Formula  Space group  System  Functional  Remark  Result
Y<sub>2</sub>MnHfO<sub>6</sub>  P2<sub>1</sub>/c  -  r2SCAN+U  -  average volume per atom 13 Å^3/atom
P63/mmc V2AlC(0001) on P42/mcm AgTaF6(001)  -  -  r2SCAN+rVV10 with HSE06 band edges  this method failed a lab check: a barrier's change between two metals on one substrate  n-type Schottky barrier height 0.89 eV; p-type Schottky barrier height 4.31 eV
HfZr<sub>2</sub>Cu  P4/mmm  -  BEEF-vdW  -  E<sub>f</sub> -0.1 eV atom⁻¹
Y<sub>2</sub>ScFe<sub>6</sub>Os<sub>3</sub>B<sub>6</sub>  R-3m  -  r²SCAN  -  D<sub>calc</sub> 9.22 g/cm^3; decomposition energy (negative if stable) 96 meV/atom; atomisation energy per atom 6.00 eV atom⁻¹; D(E<sub>F</sub>) 0.44 per eV per atom
MnCo  Pmm2  -  r²SCAN  -  plasma energy 3.39 eV; rms electron group velocity at E<sub>F</sub> 3.03 ×10⁵ m/s; ρ·λ 14.5 ×10⁻¹⁶ Ω m²; lowest Drude plasma frequency 3.06 eV; highest plasma frequency ω<sub>p</sub> in any direction 3.66 eV; resistivity–mean free path product along the best axis 12.7 ×10⁻¹⁶ Ω m²
MgScNO  P4/mmm  pressure: 7.5 GPa  r²SCAN  -  average volume per atom 10 Å^3/atom
C<sub>18</sub>H<sub>46</sub>Cl<sub>2</sub>N<sub>2</sub>O<sub>2</sub>Si<sub>2</sub>  P-1  -  r2SCAN+rVV10 shifted to the HSE06 gap  -  refractive index at 589 nm in a direction 24° from the b axis 1.59; 589 nm refractive index along an indicatrix axis inclined at 20° to a 1.60; n(589 nm) at 28° from c 1.61
Sr<sub>2</sub>La<sub>2</sub>O<sub>5</sub>  Cmce  -  G0W0@r2SCAN  -  calculated difference between the direct and fundamental G0W0 band gaps without excitonic effects 0.00 eV